trigonal TiO₂ (P3₁21, trigonal)
functional: DFT (PBE)
unit cell volume: 171.7 Å³
number of atoms in the cell: 9

rhombohedral AmP (R3̄m, rhombohedral)
functional: DFT (r2SCAN)
remark: not the ground state
cell volume V (hexagonal axes, Z = 3): 145.5 Å³

orthorhombic Hf₂ON₂ (Iba2, orthorhombic)
functional: DFT (r2SCAN)
unit cell volume (Z = 16): 1014 Å³

InTaSe4 (P2/c)
functional: DFT (PBEsol)
unit cell volume: 289.0 Å³
number of formula units Z: 2

hexagonal WTiO₄ (P6̄m2, hexagonal)
functional: vdW-DF-C09
conventional cell volume (6 atoms): 67.19 Å³
volume per atom: 11.20 Å³

hexagonal Mg₃PN₃ (P6₃/mmc, hexagonal)
functional: DFT (r2SCAN)
conventional cell volume (14 atoms): 181.1 Å³

rock-salt TaN
functional: DFT (PBE)
cell volume V: 86.35 Å³
number of atoms in the cell: 8

monoclinic LuO(OH)·H₂O (P2₁, monoclinic)
functional: r2SCAN+D4
cell volume (Z = 2): 150.2 Å³

trigonal Ti₃VC₂Ge₂ (P3m1, trigonal)
functional: DFT-LDA
volume of the unit cell (8 atoms): 98.56 Å³

cubic K₃BiO₃ (I4̄3m, cubic)
functional: hybrid DFT (HSE06)
unit cell volume: 1241 Å³
number of formula units Z: 8
volume per atom: 22.16 Å³

rhombohedral Al₂PAs (R3m, rhombohedral)
functional: GFN1-xTB (tight binding)
cell volume V (hexagonal axes): 257.3 Å³
number of formula units Z: 3

tetragonal MgZr₃Cu₄ (I4/mmm, tetragonal)
functional: DFT (r2SCAN)
cell volume (16 atoms): 267.2 Å³

Rb5KO2Te (P4/mmm)
functional: DFT (r2SCAN)
unit cell volume: 344.9 Å³
number of formula units Z: 1
volume per atom: 38.33 Å³

tetragonal BiPt₂O₄ (I4₁/a, tetragonal)
functional: DFT (r2SCAN)
conventional cell volume: 356.7 Å³
number of atoms in the cell: 28
volume per atom: 12.74 Å³

monoclinic CsIrP₄O₁₂ (P2₁, monoclinic)
functional: DFT (r2SCAN)
unit cell volume (36 atoms): 517.0 Å³

rhombohedral ordered Na₀.₅Li₀.₅TaO₃ (R3, rhombohedral)
functional: DFT (PBE)
unit cell volume (hexagonal axes): 350.3 Å³
number of atoms in the cell: 30
volume per atom: 11.68 Å³

triclinic In₂Ga₄P₃As₃ (P1, triclinic)
functional: DFT (PBE)
volume of the unit cell (Z = 1): 290.8 Å³

GdRuB2 (Pnma)
functional: DFT (r2SCAN)
conventional cell volume: 202.1 Å³
number of formula units Z: 4

TiNb2 (I4/mmm)
functional: DFT (PBEsol)
conventional cell volume (6 atoms): 102.8 Å³

tetragonal ordered Na₀.₅Li₁.₅S (P4̄m2, tetragonal)
functional: DFT-LDA
unit-cell volume: 99.46 Å³
number of atoms in the cell: 6
volume per atom: 16.58 Å³

triclinic LaCoO₃ (P1̄, triclinic)
functional: r2SCAN+U
volume of the unit cell (20 atoms): 229.2 Å³

tetragonal Ba₂AsF (I4̄2d, tetragonal)
functional: r2SCAN+rVV10
cell volume (Z = 4): 487.4 Å³

CrMoO6 (P4mm)
functional: WC
remark: doubtful: it relaxed to a cell whose proportions differ from the given one's by over 8%
unit cell volume: 107.9 Å³
number of formula units Z: 1

orthorhombic ordered Mg₀.₂₅Zn₀.₇₅O (Pmm2, orthorhombic)
functional: DFT (PBE)
conventional cell volume: 98.30 Å³
number of atoms in the cell: 8

SrPbLuTaO6 (P21)
functional: hybrid DFT (HSE06)
unit-cell volume (20 atoms): 282.4 Å³

tetragonal BaRu₂P₂ (I4/mmm, tetragonal)
functional: revPBE
cell volume: 205.1 Å³
number of formula units Z: 2

cubic RuRhCdSn (F4̄3m, cubic)
functional: DFT (PBEsol)
unit cell volume: 255.6 Å³
number of atoms in the cell: 16

monoclinic MoSeTe (C2/m, monoclinic)
functional: vdW-DF3-opt1
unit cell volume: 276.4 Å³
number of formula units Z: 4

Sr2TaSnO6 (P4/mmm)
functional: PET-OMat-S (machine-learned potential)
unit cell volume (Z = 1): 141.3 Å³
volume per atom: 14.13 Å³

TiSnS4 (P3m1)
functional: PBE+D3(BJ)
cell volume (Z = 1): 123.8 Å³
volume per atom: 20.64 Å³

monoclinic ordered Zn₀.₇₅Cd₀.₂₅SiAs₂ (C2, monoclinic)
functional: PET-OMat-S (machine-learned potential)
unit cell volume (32 atoms): 732.3 Å³

orthorhombic CuAgIn₄Sn₄ (Amm2, orthorhombic)
functional: SOGGA
volume of the unit cell: 455.6 Å³
number of atoms in the cell: 20
volume per atom: 22.78 Å³